Computed values

With r2SCAN+rVV10, we obtain for Pt2PTe2 in P6_3/mmc, hexagonal a N(EF) including spin-orbit coupling of 0.50 per eV per atom.
Calculations on Lu2Fe2O7 in Fd-3m, cubic with r2SCAN+U yield a saturation magnetic polarisation Js of 0.77 T and a Fermi-level spin polarization of 100 %.
With HSE06 hybrid DFT, we obtain for Te4O9 in R-3, rhombohedral a calculated minimum vertical gap between the valence and conduction bands of 3.77 eV, a calculated band gap with SOC of 3.56 eV and a calculated lowest direct bandgap including spin-orbit interaction of 3.73 eV.
With r2SCAN meta-GGA, we obtain for Sr3MoN4 in Pbca, orthorhombic an E_above_hull of 0.0 meV/atom, an atomisation energy per atom of 4.89 eV atom⁻¹ and a ρ_calc of 4.67 g/cm3.
With DFT-LDA, we obtain for the neutral Sc vacancy (3-fold site) in Sc3C2 in P-3m1, trigonal (C-rich environment, 35 atoms per supercell) (remark: doubtful: it includes the strain energy of another functional's geometry) an energy of formation of 4.14 eV.
With r2SCAN + SOC, we obtain for holes in Sr4CaO5 in I4/m a 900 K Seebeck coefficient when doped to 1e+18 carriers per cubic centimeter of 891 uV/K, a 900 K Seebeck coefficient when doped to 1e+19 carriers per cubic centimeter of 693 uV/K, a 900 K Seebeck coefficient when doped to 1e+20 carriers per cubic centimeter of 495 uV/K and a 900 K Seebeck coefficient when doped to 1e+21 carriers per cubic centimeter of 299 uV/K.
With HSE06 hybrid DFT, we obtain for K2Pb(OH)6 in R-3 a calculated band-gap energy of 3.79 eV.
Calculations on Zr2Al4C5 in R-3m, rhombohedral with r2SCAN meta-GGA yield an E_form of -0.50 eV atom⁻¹.
With r2SCAN meta-GGA, we obtain for the 189Os Mössbauer spectrum of MgRhOsO6 in P4_2nm, tetragonal an isomer shift δ at the Os site referred to the iridium-189 source of -1.25 mm/s.
Calculations on Na3YPa2Te6 in C2/m, monoclinic with r2SCAN+rVV10 yield an absolute local spin moment on Pa including SOC of 1.31 μ_B.
Calculations on the HfSi(001)/CaGe2O5(100) contact with r2SCAN+rVV10 with HSE06 band edges (remark: this method failed a lab check: a barrier's change between two metals on one substrate) yield a Schottky barrier height for electrons of 1.04 eV and a Schottky barrier height for holes of 3.63 eV.
With r2SCAN meta-GGA, we obtain for Sc2RuP in Amm2 (remark: metallic, and in good metals electrons carry most of the heat) a Pugh's ratio B/G of 2.60, a longitudinal elastic wave velocity (vl) of 5.88 km s⁻¹, a transverse speed of sound of 2.97 km s⁻¹, a mean acoustic wave velocity of 3.32 km s⁻¹, a Debye temperature of 381 K and a minimum phonon thermal conductivity of 0.97 W m⁻¹ K⁻¹.
With r2SCAN + SOC, we obtain for Cu2HgGeTe3S in Cm, monoclinic (remark: The undoped crystal's own electrons and holes change the coefficient by 10 μV/K or more up to 10²⁰ per cm³ at 300 K, up to 10²⁰ at 600 K and up to 10²⁰ at 900 K, and the second set's often at heavier doping and lower temperature too. Those values, of which some even have their sign reversed, hang on the overlap, and on giving electrons and holes the same relaxation time. r2SCAN can close a real gap. HSE06 gives these bands a gap of 0.27 eV) a Seebeck coefficient α without doping (third most conductive axis, T = 300 K) of -19 uV/K, a Seebeck coefficient α without doping (third most conductive axis, T = 600 K) of -33 uV/K and a Seebeck coefficient α without doping (third most conductive axis, T = 900 K) of -41 uV/K.
Calculations on Ag2MgGeS4 in Pmn2_1, orthorhombic with HSE06 hybrid DFT yield a calculated minimum vertical gap between the valence and conduction bands of 2.21 eV and a calculated band gap with SOC of 2.21 eV.
Calculations on Li3Co3(PO4)4 in P1, triclinic with r2SCAN+U yield a NV (300 K) of 4.7e+20 cm⁻³, an energy separation to the next valence band of the same spin of 0.09 eV and an energy separation between the spin-up and spin-down valence-band maxima of 0.03 eV.
With r2SCAN meta-GGA, we obtain for Ca2Ag5Ga5 in Pmmm, orthorhombic a CIELAB lightness of 82, an a* of 0.00, a b* of 0.00 and a C* of 1.
Calculations on Rb2InH5 in I4mm, tetragonal with WC yield an atomic volume of 19.6 Å3/atom.
With r2SCAN+rVV10, we obtain for RbSn3Cl7 in C2/m, monoclinic an atomic volume of 28.2 Å3/atom.
Calculations on Ba6IrAu in C2/m with r2SCAN+rVV10 yield a layer exfoliation energy of 35.0 meV/Å², an E_exf of 256 meV/atom, a monolayer density of states at the Fermi level of 0.87 per eV per atom, a work function of the layer of 2.31 eV and a monolayer thickness between outermost atomic centers of 4.20 angstrom.
Calculations on the Na2AuCoO4(010) surface in Amm2, orthorhombic (film 9.0 angstroms in thickness) with HISS (remark: not the ground state) yield a calculated band-gap energy of 3.30 eV.
With r2SCAN meta-GGA, we obtain for pyrochlore Eu2Ti2O7 a Pugh's ratio B/G of 1.86, a longitudinal elastic wave velocity (vl) of 7.16 km s⁻¹, a transverse speed of sound of 4.00 km s⁻¹, a mean acoustic wave velocity of 4.46 km s⁻¹, a Debye temperature of 579 K and a minimum phonon thermal conductivity of 1.6 W m⁻¹ K⁻¹.
Calculations on Mg at the Si position in fluorite-type CoSi2 (sublattice concentration 1/16) with SevenNet-l3i5 (machine-learned potential) yield a substitutional energy of 1.46 eV.
Calculations on DyPdAs in Pnma with r2SCAN meta-GGA yield an atomic volume of 19.1 Å3/atom.
With DFT (PBEsol), we obtain for the (110) surface of CoAgCu4 in P4mm (5.5 Å film) a magnetic moment per atom of 0.28 Bohr magnetons per atom.